DFT results

NbHf3CN2 (Imm2, orthorhombic), +0.5% strain applied along the [001] axis / PBEsol+DMFT / γ 6.650 mJ/(mol K²)